Simulation summary

## Y2Ni2Cu (C2/c, monoclinic)
r2SCAN results
states at the Fermi level per eV per atom of its element (Y 4d): 0.85
states at the Fermi level per eV per atom of its element (Ni 3d): 0.43
states at the Fermi level per eV per atom of its element (Cu 3d): 0.10